Compound & Symmetry & measured & Functional & Result \\
\hline
Be (beryllium) & P6_3/mmc & bulk modulus = 120.4 GPa (300 K) & vdW-DF3-opt2 & K_0 123 GPa \\
Sr2Zn2Al & Immm & - & DFT (r2SCAN) & average Sr Bader charge 1.25 e; average Zn Bader charge -1.10 e; average Al Bader charge -0.31 e \\
ScZr5Al2 & Pbam & - & DFT (r2SCAN) & color coordinate L* 81; CIELAB a* (+ red, − green) -1; CIELAB b* (+ yellow, − blue) 3; C*_ab 3 \\
Nb4GaC2Sb & P-6m2 & - & DFT (r2SCAN) & EFG V_zz (Ga) -13.6 ×10²¹ V/m²; Ga-site field-gradient asymmetry parameter 0.00; magnitude of C_Q(Ga) 56.1 MHz; position of the highest-frequency peak in the gallium NQR spectrum 28.1 MHz; EFG V_zz (C) 0.08 ×10²¹ V/m²; C-site field-gradient asymmetry parameter 0.00 \\
KSeCN (potassium selenocyanate) & P2_1/c & - & r2SCAN+rVV10 & EFG V_zz (K) -1.10 ×10²¹ V/m²; K-site field-gradient asymmetry parameter 0.66; magnitude of C_Q(K) 1.60 MHz; position of the highest-frequency peak in the potassium NQR spectrum 0.855 MHz; EFG V_zz (C) -3.46 ×10²¹ V/m²; C-site field-gradient asymmetry parameter 0.05 \\
Hg3PF6 & P-31m & - & DFT (r2SCAN) & energy width ΔE of the hyperbolic window 3.69 eV; average imaginary part of the interband relative permittivity (800–2500 nm) 0.38 \\
NiSeO4 & Cmcm & - & r2SCAN+U & formation energy per atom -1.0 eV atom⁻¹ \\
Ni2In2Ga & Immm & - & DFT (r2SCAN) & ε_2^inter(3 eV) 16; ε_2^inter(5 eV) 8.3 \\
Cmc2_1 BaZnF4(110) covered by P3_121 Te(10-10) & - & - & r2SCAN+rVV10 & separation work 0.28 J m⁻²; shortest nearest-neighbour distance across the interface 2.97 Å; potential step due to the interface dipole -0.18 eV \\
TiVGa & P4/nmm & - & DFT (r2SCAN) & ε_2^inter(3 eV) 17; ε_2^inter(5 eV) 8.6 \\
cubic antiperovskite Ni3ZnN(100) surface & - & - & RPBE & NH3 adsorption energy (RPBE) -0.63 eV \\
BaHfAl & Pnma & - & DFT (r2SCAN) & largest atomic magnetic moment 0.34 μ_B; μ_0M_s 0.12 T; absolute DOS spin polarization at E_F 33 %; energy advantage of parallel spin alignment over the best alternative arrangement 9 meV per magnetic atom \\